DFT results

formula	space group	method	result
ScRhGa2	Cmcm, no. 63	r2SCAN	shear modulus of elasticity 29.2 GPa; modulus of elasticity 81.1 GPa; Poisson's ratio 0.39; mass per unit volume 7.23 g/cm³; bulk modulus under hydrostatic loading 123 GPa; universal anisotropy index A^U 8.7
CdZn4Se5	I-4m2, no. 119	r²SCAN+rVV10	shear modulus of elasticity 25 GPa; modulus of elasticity 67 GPa